With PBEsol, harmonic, we obtain for RbAg2F7 (C2/c) an upper bound over lower bound of the lowest phononic bandgap from DFT-PBEsol (taken as 1 without a gap) of 1.09, a harmonic ZPVE at the GGA-PBEsol level of 43.3 meV per atom, a harmonic lattice entropy at 298 K from PBEsol phonons of 335 J/(mol K) and a harmonic lattice specific heat at 298 K computed with the PBEsol functional of 216 J/(mol K).
Calculations on wurtzite AlN (P6_3mc) (P = 10 GPa) with PBEsol yield an entropy S at T = 298.15 K of 19.944 J/(mol K). As measured, AlN (P63mc) at ambient pressure has a standard entropy of 20.2 J/(mol K) (single crystal, 298 K).
With PBEsol, quasi-harmonic to first order, at constant pressure, with the electrons' part, if any, we obtain for TmTl6 (Fm-3m) a heat capacity at constant pressure at 300 K by PBEsol of 181.3 J/(mol K).
Calculations on InNaSe2 (R-3m) with PET-OMAD-S (machine-learned potential) yield an entropy S at T = 298.15 K of 161.04 J/(mol K).
With a learned potential, harmonic, at constant volume, on a structure that the potential relaxed and DFT didn't, we obtain for AgBeSc2 (Fm-3m) a harmonic heat capacity at 298 K by a learned potential of 91.6 J/(mol K).
With PET-OMAD-S (machine-learned potential), we obtain for Pd2Si2Sr (I4/mmm) a frequency of the lowest Γ-point optical mode (negative values denote imaginary frequencies) of 110.3 1/cm, an average linear CTE at 300 K of 14.27 ppm/K, a Grüneisen γ(300 K) of 1.913, a constant-pressure heat capacity at 300 K of 118.85 J/(mol K) and an entropy S at T = 298.15 K of 164.05 J/(mol K).
Calculations on CsCl-type RuSc with PBEsol yield an average linear CTE at 300 K of 8.962 ppm/K, a Grüneisen γ(300 K) of 1.687, a constant-pressure heat capacity at 300 K of 48.56 J/(mol K) and an entropy S at T = 298.15 K of 63.58 J/(mol K).
With a learned potential, harmonic, on a structure that the potential relaxed and DFT didn't, we obtain for KAg2As (P4/nmm) a first phononic band gap edge ratio from a machine-learned interatomic potential (upper/lower, 1 when there is no gap) of 1.2, a zero-point vibrational energy (ZPVE) from a machine-learning interatomic potential of 21.4 meV per atom and a MLIP vibrational entropy S_vib at 298 K of 173.6 J/(mol K).
Calculations on rhombohedral Al4C3 (R-3m) (at 5 GPa) with PBEsol yield an entropy S at T = 298.15 K of 84.91 J/(mol K). Measurements on Al4C3 (R-3m) at ambient pressure find a standard entropy of 21.26 cal/(mol K) (298 K).
Calculations on BiS2Tl (R-3m) (P = 2 GPa) with PBEsol yield a frequency of the lowest Γ-point optical mode (negative values denote imaginary frequencies) of 49.11 1/cm, an average linear CTE at 300 K of 14.50 ppm/K, a Grüneisen γ(300 K) of 1.559, a constant-pressure heat capacity at 300 K of 97.92 J/(mol K) and an entropy S at T = 298.15 K of 172.88 J/(mol K).
With PBEsol, quasi-harmonic to first order, at constant pressure, we obtain for GeZr (Fm-3m) a heat capacity at constant pressure at 300 K by PBEsol of 47.4 J/(mol K).
With r²SCAN, harmonic, at constant volume, we obtain for Ba2BiO6Sc (Fm-3m) a harmonic heat capacity at 298 K by r2SCAN of 209 J/(mol K).